Computed values

kesterite SnZnCuAgSe$_{4}$, hole carriers by HSE06+SOC => Seebeck coefficient at 300 K (doping 1e+18 per cm³) 486 μV/K, Seebeck coefficient at 300 K (doping 1e+19 per cm³) 293 μV/K, Seebeck coefficient at 300 K (doping 1e+20 per cm³) 134 μV/K, Seebeck coefficient at 300 K (doping 1e+21 per cm³) 56 μV/K
V$_{2}$SrO$_{6}$ (C2/c, no. 15), negative charge carriers (e⁻) by r²SCAN+SOC => Seebeck coefficient at 300 K (doping 1e+18 per cm³) -713 μV/K, Seebeck coefficient at 300 K (doping 1e+19 per cm³) -515 μV/K, Seebeck coefficient at 300 K (doping 1e+20 per cm³) -320 μV/K, Seebeck coefficient at 300 K (doping 1e+21 per cm³) -147 μV/K
AlAgS$_{2}$ (P3m1, no. 156), negative charge carriers (e⁻) by HSE06+SOC => Seebeck coefficient at 300 K (doping 1e+18 per cm³) -449 μV/K, Seebeck coefficient at 300 K (doping 1e+19 per cm³) -285 μV/K, Seebeck coefficient at 300 K (doping 1e+20 per cm³) -160 μV/K, Seebeck coefficient at 300 K (doping 1e+21 per cm³) -45 μV/K
Ga$_{2}$SiS (I$\bar{4}$2d, no. 122), hole carriers by r²SCAN+SOC => Seebeck coefficient at 300 K (doping 1e+18 per cm³) 648 μV/K, Seebeck coefficient at 300 K (doping 1e+19 per cm³) 451 μV/K, Seebeck coefficient at 300 K (doping 1e+20 per cm³) 259 μV/K, Seebeck coefficient at 300 K (doping 1e+21 per cm³) 88 μV/K
BaH2 (Pnma), electrons by HSE06+SOC => Seebeck coefficient at 300 K (doping 1e+18 per cm³) -553 μV/K, Seebeck coefficient at 300 K (doping 1e+19 per cm³) -356 μV/K, Seebeck coefficient at 300 K (doping 1e+20 per cm³) -171 μV/K, Seebeck coefficient at 300 K (doping 1e+21 per cm³) -50 μV/K
Sc$_{4}$Ba$_{3}$O$_{9}$ (R$\bar{3}$, no. 148), hole carriers by HSE06+SOC => Seebeck coefficient at 300 K (doping 1e+18 per cm³) 569 μV/K, Seebeck coefficient at 300 K (doping 1e+19 per cm³) 373 μV/K, Seebeck coefficient at 300 K (doping 1e+20 per cm³) 196 μV/K, Seebeck coefficient at 300 K (doping 1e+21 per cm³) 108 μV/K
Ga$_{2}$CaAs$_{2}$ (R$\bar{3}$m, no. 166), hole carriers by HSE06+SOC => Seebeck coefficient at 300 K (doping 1e+18 per cm³) 260 μV/K, Seebeck coefficient at 300 K (doping 1e+19 per cm³) 103 μV/K, Seebeck coefficient at 300 K (doping 1e+20 per cm³) 32 μV/K
chalcopyrite SnZnP$_{2}$, hole carriers by r²SCAN+SOC => Seebeck coefficient at 300 K (doping 1e+18 per cm³) 513 μV/K, Seebeck coefficient at 300 K (doping 1e+19 per cm³) 320 μV/K, Seebeck coefficient at 300 K (doping 1e+20 per cm³) 152 μV/K, Seebeck coefficient at 300 K (doping 1e+21 per cm³) 42 μV/K
SnZnSr (P6$_{3}$/mmc, no. 194), hole carriers by r²SCAN+SOC (remark: The undoped crystal's own electrons and holes change the coefficient by 10 μV/K or more up to 10²⁰ per cm³ at 300 K, up to 10²⁰ at 600 K and up to 10²⁰ at 900 K, and the second set's often at heavier doping and lower temperature too. Those values, of which some even have their sign reversed, hang on the overlap, and on giving electrons and holes the same relaxation time. r2SCAN can close a real gap. HSE06 gives these bands no gap) => Seebeck coefficient at 300 K (doping 1e+18 per cm³) -21 μV/K, Seebeck coefficient at 300 K (doping 1e+19 per cm³) -20 μV/K, Seebeck coefficient at 300 K (doping 1e+20 per cm³) -7 μV/K, Seebeck coefficient at 300 K (doping 1e+21 per cm³) 13 μV/K
CsK(ClO4)2 (R-3m), holes by r²SCAN+SOC (remark: The holes are so heavy that they may hop rather than move in bands, which the calculation assumes) => Seebeck coefficient at 300 K (doping 1e+18 per cm³) 842 μV/K, Seebeck coefficient at 300 K (doping 1e+19 per cm³) 644 μV/K, Seebeck coefficient at 300 K (doping 1e+20 per cm³) 445 μV/K, Seebeck coefficient at 300 K (doping 1e+21 per cm³) 249 μV/K
Sc$_{2}$Se$_{3}$ (R$\bar{3}$, no. 148), hole carriers by r²SCAN+SOC (remark: The undoped crystal's own electrons and holes change the coefficient by 10 μV/K or more up to 10¹⁸ per cm³ at 900 K, and the second set's often at heavier doping and lower temperature too. Those values hang on the gap, and on giving electrons and holes the same relaxation time. r2SCAN usually makes a gap too narrow. HSE06 gives these bands a gap of 1.68 eV) => Seebeck coefficient at 300 K (doping 1e+18 per cm³) 405 μV/K, Seebeck coefficient at 300 K (doping 1e+19 per cm³) 221 μV/K, Seebeck coefficient at 300 K (doping 1e+20 per cm³) 93 μV/K, Seebeck coefficient at 300 K (doping 1e+21 per cm³) 32 μV/K
CaAl$_{2}$O$_{7}$B$_{2}$ (R$\bar{3}$c, no. 167), hole carriers by HSE06+SOC (remark: The holes are so heavy that they may hop rather than move in bands, which the calculation assumes) => Seebeck coefficient at 300 K (doping 1e+18 per cm³) 788 μV/K, Seebeck coefficient at 300 K (doping 1e+19 per cm³) 590 μV/K, Seebeck coefficient at 300 K (doping 1e+20 per cm³) 392 μV/K, Seebeck coefficient at 300 K (doping 1e+21 per cm³) 200 μV/K
Ba2CaSnS4 (P2/m), holes by r²SCAN+SOC => Seebeck coefficient at 300 K (doping 1e+18 per cm³) 492 μV/K, Seebeck coefficient at 300 K (doping 1e+19 per cm³) 303 μV/K, Seebeck coefficient at 300 K (doping 1e+20 per cm³) 165 μV/K, Seebeck coefficient at 300 K (doping 1e+21 per cm³) 85 μV/K
CuNa$_{2}$As (Cmcm, no. 63), hole carriers by HSE06+SOC => Seebeck coefficient at 300 K (doping 1e+18 per cm³) 437 μV/K, Seebeck coefficient at 300 K (doping 1e+19 per cm³) 245 μV/K, Seebeck coefficient at 300 K (doping 1e+20 per cm³) 102 μV/K, Seebeck coefficient at 300 K (doping 1e+21 per cm³) 57 μV/K
dittmarite-type KMgPO$_{4}$·H$_{2}$O, negative charge carriers (e⁻) by r²SCAN+SOC => Seebeck coefficient at 300 K (doping 1e+18 per cm³) -398 μV/K, Seebeck coefficient at 300 K (doping 1e+19 per cm³) -208 μV/K, Seebeck coefficient at 300 K (doping 1e+20 per cm³) -66 μV/K
Ge2O3 (R-3), electrons by r²SCAN+SOC => Seebeck coefficient at 300 K (doping 1e+18 per cm³) -684 μV/K, Seebeck coefficient at 300 K (doping 1e+19 per cm³) -485 μV/K, Seebeck coefficient at 300 K (doping 1e+20 per cm³) -288 μV/K, Seebeck coefficient at 300 K (doping 1e+21 per cm³) -101 μV/K